Compound	Space group	Case	Functional	net magnetic moment μ [μB/atom]	measured
MnGaGe	P4/nmm	-2.4% biaxial strain in the (100) plane	MS-PBEl	0.74	unstrained MnGaGe (Cu2Sb type, P4/nmm): saturation moment per atom 0.553 μB
Ce$_6$Si$_4$S$_{17}$	P$\bar{1}$	-	r²SCAN+D3	0.07	-